DFT results

Crystal  Space group  Functional  Remark  Result
Li₅InTe₄  I4̄2m  HSEsol  -  total magnetic moment 0.00 μB/formula unit
Sc2CoRh  Fm-3m  DFT-r2SCAN  -  magnetic moment 0.00 μB per formula unit
Ba₂BiZnO₆  Fm3̄m  DFT-r2SCAN  -  net moment per formula unit 0.97 μB
Pd₂Sn₄Bi₃  R3̄m  DFT-r2SCAN  -  net moment per formula unit 0.00 μB
ScAlN₂  Pna2₁  r2SCAN+rVV10  -  total magnetic moment 0.00 μB/formula unit
FeNi₅Ge₃  Pnma  DFT-r2SCAN  -  total magnetic moment 0.00 μB/formula unit
pyrite-type MgSe2  Pa-3  r2SCAN+rVV10  -  net moment per formula unit 0.00 μB
EuOCl  R3̄m  DFT-PBEsol  -  total spin moment 6.0 μB/formula unit
Na₃La₂NpTe₆  C2/m  r2SCAN+rVV10  -  net magnetic moment 0.00 μB/formula unit
MgNi3Mn2O8  Imm2  r2SCAN+U  -  total magnetic moment 0.00 μB per formula unit
Sc₃Rh₄Cu  P4/mmm  DFT-r2SCAN  -  net moment 0.00 μB/formula unit
CrGeI₄  P2/m  r2SCAN+rVV10  the magnetic order is undecided  total spin moment 0.00 μB/formula unit
FeNbF₆  Fm3̄m  rVV10  -  magnetic moment 3.00 μB per formula unit
Ba₂Ca₃Si₂N₆  C2/m  DFT-r2SCAN  -  magnetic moment per formula unit 0.00 μB
Mg3Bi2Sb2  R-3m  optB86b-vdW  -  total spin moment 0.00 μB/formula unit
MnRuP₄  P2/m  DFT-PBEsol  another spin order may be lower  net moment per formula unit 0.97 μB